Calculated properties

Mn3Fe4 [R3, no. 146], Cu_Fe center (site 2 of 2), substitution level 1/20 / DFT-HSE06 (remark: doubtful: it includes the strain energy of another functional's geometry) / substitution energy E_sub -11.53 eV
Ni3CuAl4 [Im-3m, no. 229], Cd_Al center, substitution level 1/16 / DFT-r2SCAN (remark: doubtful) / substitution energy E_sub 1.65 eV
K2HTiF7 [P2_1/m, no. 11], vanadium dopant on a Ti site, substitution level 1/4 / BEEF-vdW (remark: doubtful: it includes the strain energy of another functional's geometry) / substitution energy E_sub 2.87 eV
La2C2N4O [C2/c, no. 15], P_O center, substitution level 1/6 / DFT-PBEsol / substitution energy E_sub 7.17 eV
Ca2ScRh7P3 [I-4m2, no. 119], La_Ca center, substitution level 1/4 / DFT-PBEsol / substitution energy E_sub -0.81 eV
Ca2Al2O5 [Ima2], Na substituting for Ca, 1 in 8 / SevenNet-0 (machine-learned potential) / substitution energy E_sub 3.42 eV
TiMnO4 [P2_1/c, no. 14], N_O center (next to 1 Mn and 2 Ti), substitution level 1/24 / AM05 (remark: doubtful: it includes the strain energy of another functional's geometry) / substitution energy E_sub 3.94 eV
red lead (Pb3O4) [Pbam, no. 55], Pd_Pb center (site 1 of 2), substitution level 1/12 / DFT-HSE06 / substitution energy E_sub 1.64 eV
Cd4Zn3S7 [Imm2, no. 44], P_S center (site 4 of 7), substitution level 1/14 / r²SCAN+D3(BJ)+SOC (remark: doubtful: it includes the strain energy of another functional's geometry) / substitution energy E_sub 2.66 eV
rock-salt strontium oxide, Ag_Sr center, substitution level 1/16 / DFT-PBEsol / substitution energy E_sub 5.99 eV
palladium diselenide (PdSe2) [Pbca, no. 61], Lu_Pd center, substitution level 1/8 / DFT-r2SCAN (remark: doubtful: it includes the strain energy of another functional's geometry) / substitution energy E_sub -2.84 eV